First-principles data

According to MACE-MPA-0 (machine-learned potential), monoclinic Nb$_{3}$Cr$_{2}$N$_{5}$ (niobium chromium nitride) (C2/m) has a unit cell volume of 204.4 Å³, a number of formula units Z of 2 and a volume per atom of 10.22 Å³.
At the DFT-r2SCAN level, orthorhombic Ta$_{5}$Sb (tantalum antimonide) (Cmmm) shows a volume of the unit cell (12 atoms) of 220.8 Å³.
According to SOGGA, monoclinic AuCuCaSiSe$_{4}$ (C2) has a unit-cell volume (Z = 2) of 352.2 Å³.
According to PBE+D3(BJ), tetragonal ZnCu$_{2}$GeTe$_{4}$ (I$\bar{4}$2m) has a conventional cell volume of 427.8 Å³ and a number of formula units Z of 2.
According to MS1, rhombohedral Pt-Ag compound PtAg (R$\bar{3}$m) has a unit cell volume (hexagonal axes, 12 atoms) of 187.3 Å³.
According to r2SCAN+rVV10, RbBaPO4 (Pnma) has a cell volume (28 atoms) of 443.8 Å³.
At the r2SCAN+rVV10 level, antifluorite PdK$_{2}$Cl$_{6}$ shows a volume of the unit cell of 889.9 Å³, a number of atoms in the cell of 36 and a volume per atom of 24.72 Å³.
At the vdW-DF-cx level, hcp Fe (P6$_{3}$/mmc) shows a unit cell volume of 19.87 Å³ and a number of atoms in the cell of 2.
According to DFT-PBE, trigonal GaAlSbBi (P3m1) has a volume of the unit cell of 126.7 Å³ and a number of formula units Z of 1.
According to DFT-PBEsol, rhombohedral Ta$_{4}$HfCN$_{4}$ (R3m) has a conventional cell volume (hexagonal axes, Z = 3) of 323.0 Å³.
According to PET-OMat-S (machine-learned potential), orthorhombic Sc-Ru-Ga compound ScRuGa (Imma) has a unit cell volume of 201.3 Å³, a number of formula units Z of 4 and a volume per atom of 16.77 Å³.
According to r2SCAN+U, monoclinic Co$_{2}$Ca$_{3}$Si$_{4}$O$_{14}$ (Cm) has a unit cell volume of 617.3 Å³ and a number of atoms in the cell of 46.
According to DFT-PBEsol, La2Ir4GePb3 (P-4m2) has a unit-cell volume of 218.5 Å³ and a number of formula units Z of 1.
At the DFT-r2SCAN level, TlYTe2 (R-3m) shows a unit cell volume (hexagonal axes, 12 atoms) of 419.5 Å³.
According to DFT (LDA), bcc V has a unit cell volume (2 atoms) of 25.05 Å³ and a volume per atom of 12.52 Å³.
According to r2SCAN+rVV10, orthorhombic La$_{5}$BiSe$_{4}$ (lanthanum bismuth selenide) (Immm) has a unit cell volume (Z = 2) of 595.2 Å³ and a volume per atom of 29.76 Å³.
According to PET-MAD-S 1.6 (machine-learned potential), B2 MgSc (Pm$\bar{3}$m) has a cell volume V of 46.71 Å³ and a number of atoms in the cell of 2.
According to BEEF-vdW, BIBO (BiB$_{3}$O$_{6}$) has a unit-cell volume (Z = 2) of 246.6 Å³ and a volume per atom of 12.33 Å³.
At the DFT-PBEsol level, monoclinic In$_{4}$N$_{3}$P (Pm) shows a unit cell volume of 141.1 Å³ and a number of atoms in the cell of 8.
According to DFT-PBEsol, CaRuNiGa2 (I-4m2) has a cell volume V of 171.3 Å³, a number of formula units Z of 2 and a volume per atom of 17.13 Å³.
At the PET-OMAD-S (machine-learned potential) level, KGeAs (P63mc) shows a volume of the unit cell of 160.5 Å³, a number of formula units Z of 2 and a volume per atom of 26.75 Å³.
According to DFT-PBEsol, cubic BAl$_{3}$N$_{4}$ (P$\bar{4}$3m) has a volume of the unit cell (8 atoms) of 73.81 Å³.
At the PW91 level, triclinic TiO$_{2}$ (titanium oxide) (P1) shows a volume of the conventional unit cell of 297.0 Å³ and a number of atoms in the cell of 12.
At the DFT-HSE06 level, orthorhombic NbSiO$_{3}$N (Ima2) shows a volume of the unit cell of 246.0 Å³, a number of atoms in the cell of 24 and a volume per atom of 10.25 Å³.
At the PET-MAD-S 1.6 (machine-learned potential) level, hexagonal NaSe (sodium selenide) (P$\bar{6}$2m) shows a cell volume of 310.9 Å³ and a number of atoms in the cell of 12.
According to DFT-PBEsol, hexagonal BeHfSi (beryllium hafnium silicide) (P6$_{3}$/mmc) has a volume of the unit cell of 82.83 Å³ and a number of formula units Z of 2.
At the DFT-r2SCAN level, monoclinic K$_{2}$PdHg$_{2}$Cl$_{8}$ (potassium palladium mercury chloride) (C2/m) shows a volume of the unit cell of 701.1 Å³, a number of formula units Z of 2 and a volume per atom of 26.97 Å³.
According to PET-OMat-S (machine-learned potential), orthorhombic Ti$_{2}$ZrMoSi$_{4}$ (titanium zirconium molybdenum silicide) (Pmm2) has a volume of the conventional unit cell of 125.7 Å³ and a number of formula units Z of 1.
According to DFT-r2SCAN, WPt3Zn2 (P4/mmm) has a volume of the conventional unit cell (6 atoms) of 87.43 Å³ and a volume per atom of 14.57 Å³.
At the r2SCAN+D3 level, hexagonal La$_{5}$Ge$_{3}$ (lanthanum germanide) (P6$_{3}$/mcm) shows a unit-cell volume of 481.9 Å³ and a number of atoms in the cell of 16.
At the PET-OMat-S (machine-learned potential) level, rhombohedral Pb$_{5}$Hg$_{2}$S$_{4}$Se$_{3}$ (R3m) shows a volume of the conventional unit cell (hexagonal axes, 42 atoms) of 1129 Å³ and a volume per atom of 26.89 Å³.
According to DFT-r2SCAN, CuGaGe (P4/nmm) has a cell volume V (Z = 2) of 98.11 Å³.